Simulation summary

Pa₂CCl₂ (R3̄m) by r2SCAN+rVV10 => D(E_F) with spin-orbit interaction 0.42 per eV per atom
BaCu₂V₂O₈ (P1̄) by r2SCAN shifted to the HSE06 gap => long-wavelength index of refraction 2.05, optical permittivity ε_opt 4.21, refractive index at 589 nm 2.11, birefringence Δn at long wavelengths 0.106, optical anisotropy Δn (589 nm) 0.113, V_d 23